DFT results

[PBEsol] cubic YNbO₄ (F4̄3m, #216): polycrystalline shear modulus in the Voigt-Reuss-Hill approximation = 9.28 GPa, VRH Young's modulus = 26.61 GPa, elastic stiffness coefficient c11 = 75.14 GPa, elastic stiffness coefficient c12 = 62.68 GPa, elastic stiffness coefficient c44 = 12.12 GPa